Simulation summary

With r²SCAN+U, we obtain for CrNbVO6 (P42nm) an electron density of states mass of 2.4 m_e, an effective density of conduction states at 300 K of 9.1e+19 per cm³, a distance to the next conduction band of its spin of 0.33 eV, a distance to the conduction bottom of the other spin of 0.84 eV, a hole mass of 3.4 m_e and a hole density of states mass of 8.4 m_e.
With r²SCAN+rVV10, we obtain for C₃₀H₂₂N₂ (P1̄) an electron density of states mass of 6.8 m_e, an effective density of conduction states at 300 K of 4.5e+20 per cm³, a distance to the next conduction band of 0.21 eV, a hole mass of 2.6 m_e, a hole density of states mass of 4.0 m_e and an effective density of valence states at 300 K of 2e+20 per cm³.
Calculations on CsAgIn₂Cl₈ (R3̄) with r²SCAN+rVV10 yield an electron density of states mass of 0.50 m_e, an effective density of conduction states at 300 K of 8.8e+18 per cm³, a distance to the next conduction band of 0.80 eV, a hole mass of 16 m_e, a hole density of states mass of 19 m_e and an effective density of valence states at 300 K of 2e+21 per cm³.
With DFT (r2SCAN), we obtain for Cu₂PdO₄ (P1̄) an electron density of states mass of 1.3 m_e, an effective density of conduction states at 300 K of 3.9e+19 per cm³, a distance to the next conduction band of its spin of 0.65 eV, a hole mass of 2.8 m_e, a hole density of states mass of 3.4 m_e and an effective density of valence states at 300 K of 1.6e+20 per cm³.
With DFT (r2SCAN), we obtain for Ag₂CuMgF₆ (P2₁/c) an electron density of states mass of 10 m_e, an effective density of conduction states at 300 K of 8e+20 per cm³, a distance to the next conduction band of its spin of 0.93 eV, a hole mass of 20 m_e, a hole density of states mass of 15 m_e and an effective density of valence states at 300 K of 1.5e+21 per cm³.
Calculations on C16H15ClN4O2 (P-1) with r²SCAN+rVV10 yield an electron density of states mass of 9.7 m_e, an effective density of conduction states at 300 K of 7.6e+20 per cm³, a distance to the next conduction band of 0.04 eV, a hole mass of 8.8 m_e, a hole density of states mass of 10 m_e and an effective density of valence states at 300 K of 7.9e+20 per cm³.
With r²SCAN+rVV10, we obtain for TlHg3Sb2Br3 (Pbcm) an electron density of states mass of 0.47 m_e, an effective density of conduction states at 300 K of 8.1e+18 per cm³, a distance to the next conduction band of 0.73 eV, a hole mass of 0.34 m_e, a hole density of states mass of 0.40 m_e and an effective density of valence states at 300 K of 6.4e+18 per cm³.
Calculations on C₂₆H₂₈N₆ (P1̄) with r²SCAN+rVV10 yield an electron density of states mass of 5.2 m_e, an effective density of conduction states at 300 K of 3e+20 per cm³, a distance to the next conduction band of 0.01 eV, a hole mass of 19 m_e, a hole density of states mass of 11 m_e and an effective density of valence states at 300 K of 9.2e+20 per cm³.
Calculations on Nb₃IBr₇ (P3m1) with r²SCAN+rVV10 yield an electron density of states mass of 7.0 m_e, an effective density of conduction states at 300 K of 4.7e+20 per cm³, a distance to the next conduction band of its spin of 0.11 eV, a hole mass of 8.3 m_e, a hole density of states mass of 8.2 m_e and an effective density of valence states at 300 K of 5.8e+20 per cm³.
With r²SCAN+rVV10, we obtain for CaYCuTeSe2 (Cmcm) an electron density of states mass of 1.1 m_e, an effective density of conduction states at 300 K of 3e+19 per cm³, a distance to the next conduction band of 0.19 eV, a hole mass of 0.55 m_e, a hole density of states mass of 1.6 m_e and an effective density of valence states at 300 K of 5e+19 per cm³.
With DFT (r2SCAN), we obtain for Tl₂Rh₂SnS₆ (P3̄1m) an electron density of states mass of 0.56 m_e, an effective density of conduction states at 300 K of 1.1e+19 per cm³, a distance to the next conduction band of 1.09 eV, a hole mass of 0.85 m_e, a hole density of states mass of 2.5 m_e and an effective density of valence states at 300 K of 9.9e+19 per cm³.
Calculations on Li₂Sr₈B₂₀O₃₆(B₂O₅)(OH)₂ (P1̄) with DFT (r2SCAN) yield an electron density of states mass of 1.1 m_e, an effective density of conduction states at 300 K of 2.7e+19 per cm³, a distance to the next conduction band of 0.77 eV, a hole density of states mass of 18 m_e, an effective density of valence states at 300 K of 1.9e+21 per cm³ and a distance to the next valence band of 0.35 eV.